DFT results

Q: What does r²SCAN+SOC give for NaRb2TlCl6 (R-3) (remark: doubtful)?
A: The harmonic mean of the directional hole effective masses is 1.923 m0.

Task: estimate the AM05 result for K4Pt2Te3Se (Cm, no. 8) (+1.6% biaxial strain in the (100) plane).
Answer: harmonic mean of the directional hole effective masses 1.478 m0